Calculated properties

r2SCAN meta-GGA gives TiZr5N in Cm, No. 8 a unit cell volume (14 atoms) of 277.8 Å³.

GGA-PBEsol predicts that Al2PtHf6 in P-62m, No. 189 has a unit cell volume (Z = 1) of 176.7 Å³.